Simulation summary

C3Na3O9Y in No. 40 was studied in r²SCAN (remark: signs depend on the cell's orientation), where its Pockels coefficient (r33) equals -3.28 pm/V, its Pockels coefficient (r13) equals 0.56 pm/V, its Pockels coefficient (r51) equals 0.54 pm/V, its Pockels coefficient (r42) equals -0.36 pm/V and its Pockels coefficient (r23) equals -0.34 pm/V.
Within r²SCAN, GeO6Ta2 in No. 9 (remark: signs depend on the cell's orientation) is found to have a Pockels coefficient (r42) of 1.60 pm/V, a Pockels coefficient (r23) of 1.24 pm/V, a Pockels coefficient (r62) of 1.16 pm/V and a Pockels coefficient (r21) of 0.76 pm/V.
α-BiClO3Se was studied in r²SCAN (remark: signs depend on the cell's orientation), where its Pockels coefficient (r52) equals 4.00 pm/V, its Pockels coefficient (r63) equals 3.02 pm/V and its Pockels coefficient (r41) equals 2.17 pm/V.
TeO3 in P6322 was studied in r²SCAN (remark: signs depend on the cell's orientation), where its Pockels coefficient (r41) equals 0.41 pm/V.
CaMgPSbSr in No. 36 was studied in r2SCAN and r2SCAN+rVV10 (remark: signs depend on the cell's orientation), where its Pockels coefficient (r33) equals 2.64 pm/V, its Pockels coefficient (r42) equals -0.83 pm/V, its Pockels coefficient (r51) equals 0.63 pm/V, its Pockels coefficient (r13) equals 0.39 pm/V and its Pockels coefficient (r23) equals 0.02 pm/V.
I2O6Zn in No. 4 was studied in r²SCAN (remark: signs depend on the cell's orientation), where its Pockels coefficient (r22) equals -7.96 pm/V, its Pockels coefficient (r43) equals -6.02 pm/V, its Pockels coefficient (r61) equals -5.35 pm/V, its Pockels coefficient (r32) equals -5.06 pm/V, its Pockels coefficient (r12) equals -4.10 pm/V and its Pockels coefficient (r63) equals -0.58 pm/V.
BeCdS2 in No. 33 was studied in r²SCAN (remark: signs depend on the cell's orientation), where its Pockels coefficient (r33) equals 1.77 pm/V, its Pockels coefficient (r23) equals -1.16 pm/V, its Pockels coefficient (r42) equals -0.94 pm/V, its Pockels coefficient (r51) equals -0.66 pm/V and its Pockels coefficient (r13) equals -0.45 pm/V.
CdMg2Se2Te in No. 36 was studied in r2SCAN and r2SCAN+rVV10 (remark: signs depend on the cell's orientation), where its Pockels coefficient (r33) equals -1.52 pm/V, its Pockels coefficient (r42) equals 1.03 pm/V, its Pockels coefficient (r23) equals 0.94 pm/V, its Pockels coefficient (r51) equals 0.85 pm/V and its Pockels coefficient (r13) equals 0.83 pm/V.
In7Te10 in R32 was studied in r2SCAN and r2SCAN+rVV10 (remark: signs depend on the cell's orientation), where its Pockels coefficient (r11) equals -2.05 pm/V and its Pockels coefficient (r41) equals -0.98 pm/V.
Within r2SCAN and r2SCAN+rVV10, GaPSSe3 in No. 1 (remark: signs depend on the cell's orientation) is found to have a Pockels coefficient (r52) of -5.35 pm/V, a Pockels coefficient (r41) of -5.13 pm/V, a Pockels coefficient (r63) of -4.40 pm/V, a Pockels coefficient (r51) of 2.59 pm/V, a Pockels coefficient (r13) of 2.26 pm/V and a Pockels coefficient (r23) of -2.07 pm/V.
Bi3FO14Se5 in No. 4 was studied in r²SCAN (remark: signs depend on the cell's orientation), where its Pockels coefficient (r63) equals -0.21 pm/V and its Pockels coefficient (r41) equals 0.03 pm/V.
Within r²SCAN, La3CdAlS7 in P63 (remark: signs depend on the cell's orientation) is found to have a Pockels coefficient (r13) of -2.10 pm/V, a Pockels coefficient (r51) of -0.25 pm/V, a Pockels coefficient (r41) of -0.07 pm/V and a Pockels coefficient (r33) of -0.04 pm/V.
OPb in No. 31 was studied in r2SCAN and r2SCAN+rVV10 (remark: signs depend on the cell's orientation), where its Pockels coefficient (r33) equals -18.8 pm/V, its Pockels coefficient (r13) equals -7.62 pm/V, its Pockels coefficient (r51) equals -3.41 pm/V, its Pockels coefficient (r23) equals -0.26 pm/V and its Pockels coefficient (r42) equals -0.04 pm/V.